Simulation summary

When Nb2TaBa4LiO12 [#139] is calculated with DFT (r2SCAN), the enthalpy of formation is -3.2 eV atom⁻¹.

When Pd3AuAl4 [R3] is calculated with DFT (r2SCAN), the orbital-resolved DOS at EF for Pd 4d (eV⁻¹ per Pd atom) is 0.12, the orbital-resolved DOS at EF for Au 5d (eV⁻¹ per Au atom) is 0.068 and the orbital-resolved DOS at EF for Al 3p (eV⁻¹ per Al atom) is 0.19.

We ran DFT (r2SCAN) on MgYLa [#12] and found that its V/N is 32 Å^3/atom.

When TlK2SeS [#11] is calculated with r²SCAN+rVV10, the N(EF) with SOC is 0.10 per eV per atom.

We ran hybrid DFT (HSE06) on V_O-Ta_Hf in ordered Hf0.5Zr0.5O2 [#7] (an ordered alloy) (remark: some electrons of Ta_Hf(-3) may be the host's own) and found that its binding energy of the complex (positive = bound) for Ta_Hf^3- + V_O^0 -> (Ta_Hf-V_O)^3- is 1.25 eV.

When ScLa5Se6 [#12] is calculated with r²SCAN+rVV10, the plasma frequency is 4.49 eV, the root mean square (RMS) electron velocity on the Fermi surface is 5.62 ×10⁵ m/s, the bulk resistivity × electron mean free path is 14.7 ×10⁻¹⁶ Ω m², the lowest Drude plasma frequency is 4.38 eV, the largest intraband plasma frequency is 4.67 eV and the resistivity–mean free path product along the best axis is 13.9 ×10⁻¹⁶ Ω m².

When ZrIr4Zn2Ga [P4/mmm] is calculated with DFT (r2SCAN), the principal EFG component Vzz at the Zr site is -0.08 ×10²¹ V/m², the electric field gradient asymmetry η at the zirconium nucleus is 0.00, the principal EFG component Vzz at the Ga site is 0.13 ×10²¹ V/m² and the electric field gradient asymmetry η at the gallium nucleus is 0.00.

We ran DFT (r2SCAN) on AuCu3Ge [#63] and found that its spectral extent of optical hyperbolicity is 0.00 eV and its mean ε2 over 800–2500 nm (interband only, no Drude term) is 35.